{"compound": "Te4O11F2", "space_group": "C2/c, #15", "method": "hybrid DFT (HSE06)", "HSE06 bulk modulus [GPa]": 101, "modulus of rigidity from HSE06 [GPa]": 87, "modulus of elasticity (HSE06) [GPa]": 202}
{"compound": "RbK2Au3As2", "space_group": "R-3m", "method": "hybrid DFT (HSE06)", "HSE06 bulk modulus [GPa]": 23, "modulus of rigidity from HSE06 [GPa]": 10, "modulus of elasticity (HSE06) [GPa]": 25}
{"compound": "KAgO2", "space_group": "Cmcm", "method": "hybrid DFT (HSE06)", "HSE06 bulk modulus [GPa]": 34, "modulus of rigidity from HSE06 [GPa]": 16, "modulus of elasticity (HSE06) [GPa]": 43}